According to PBEsol on HSE06 bands + SOC, As1 Ca1 Mg2 P1 [P3m1] has an orientation-averaged electron mobility at 300 K of 81.65 cm²/(V s), a 300 K electron mobility parallel to the basal plane of 110.9 cm²/(V s), a c-axis electron mobility at 300 K of 23.09 cm²/(V s), an isotropically averaged hole mobility (T = 300 K) of 85.91 cm²/(V s), a hole mobility in the ab plane at 300 K of 61.00 cm²/(V s) and a c-axis hole mobility at 300 K of 135.7 cm²/(V s).
According to PBEsol on HSE06 bands + SOC, inverse perovskite Sr3NSb has an orientation-averaged electron mobility at 300 K of 129.2 cm²/(V s), an electron mobility μn (avg. in strained plane, T = 300 K) of 129.2 cm²/(V s), a mobility of electrons along the normal to the strained plane at T = 300 K of 129.2 cm²/(V s), an isotropically averaged hole mobility (T = 300 K) of 139.2 cm²/(V s), a μp (∥ strained plane, avg., 300 K) of 139.2 cm²/(V s) and a hole mobility μ⊥ at 300 K (perpendicular to the strain plane) of 139.2 cm²/(V s).